[r2SCAN] Ca₂Pt₈Si (#38): unit cell volume = 399.3 Å³, number of formula units Z = 2
[r2SCAN+rVV10] LiCuCr₂Se₄ (#160): unit cell volume (hexagonal axes) = 445.4 Å³, number of atoms in the cell = 24